Computed values

| compound | symmetry | method | result |
|---|---|---|---|
| monoclinic Fe₂As₂O₇·2H₂O | P2₁/c | r²SCAN+U | electrons per atom (filled shells, Fe 3d) 6.2; band centre from the valence band top (filled shells, Fe 3d) -3.30 eV; electrons per atom (filled shells, H 1s) 0.3; band centre from the valence band top (filled shells, H 1s) -8.77 eV; electrons per atom (filled shells, As 4s) 0.5; band centre from the valence band top (filled shells, As 4s) -10.67 eV |
| monoclinic La₆Ru₃Te | P2₁/m | DFT (r2SCAN) | electrons per atom (filled shells, Te 5s) 1.7; band centre from the Fermi level (filled shells, Te 5s) -11.71 eV; electrons per atom (filled shells, Te 5p) 4.5; band centre from the Fermi level (filled shells, Te 5p) -3.48 eV |
| triclinic CuC₁₀N₂H₆I₄Cl₂ | P1̄ | r²SCAN+rVV10 | electrons per atom (filled shells, Cu 3d) 9.3; band centre from the valence band top (filled shells, Cu 3d) -2.49 eV; electrons per atom (filled shells, C 2p) 2.7; band centre from the valence band top (filled shells, C 2p) -5.38 eV; electrons per atom (filled shells, N 2p) 3.4; band centre from the valence band top (filled shells, N 2p) -5.44 eV |
| monoclinic Cs₃Cr₂O₈H | C2/c | DFT (r2SCAN) | electrons per atom (filled shells, H 1s) 0.3; band centre from the valence band top (filled shells, H 1s) -5.72 eV |